Computed values

compound & symmetry & case & theory & remark & result \\
\hline
Ti$_4$Pd$_2$Zn & No. 166 & - & DFT (r2SCAN) & - & energy above hull (E$_{hull}$) 54 meV/atom; atomisation energy per atom 4.45 eV/atom; density of states at the Fermi energy 0.59 per eV per atom; γ$_{bare}$ 9.80 mJ/(mol K²); mass density 7.17 g/cm^3 \\
langasite-type CTGS (Ca3Ga3TaSi2O14) & - & temperature: 300 & self-consistent phonons (a learned potential corrected by r²SCAN, on DFT's structure as the potential relaxed it when warm) & - & vibrational free energy at 300 K from SCPH with an r2SCAN-corrected potential 48.9 meV/atom; lattice vibrational entropy at T = 300 K (SCPH, ML force field corrected to r2SCAN) 426 J/(mol K); SCPH stabilisation temperature with a machine-learned force field corrected to the r2SCAN level 0.0 K; degree of anharmonicity σ at 300 K from SCPH with a machine-learned potential corrected to r2SCAN, neglecting zero-point vibrations 0.20 \\
TiTa$_5$C$_6$ & No. 12 & - & r²SCAN+DMFT at 600 K with a fixed double counting & - & magnetic-ion share of the DMFT DOS at the gap edge where that share is smaller (0 if gapless or if a wide band sets the gap) 0.00 %; electronic heat capacity coefficient by DMFT 9.0 mJ/(mol K²) \\
amorphous Sn68In18W8Zn6 oxide & - & - & r²SCAN+rVV10 & a learned potential made the glass & S$_{vib}$(300 K) 2.45 k_B per atom; E$_{ZPE}$ 67.9 meV/atom \\